Computed values

Task: estimate the DFT-r2SCAN result for monoclinic VSbO4 (C2/c).
Answer: calculated density 4.94 g/cc and crystal binding energy relative to isolated atoms 5.11 eV per atom
Measurements on VSbO4 (P42/mnm) find a density of 5980 kg/m³.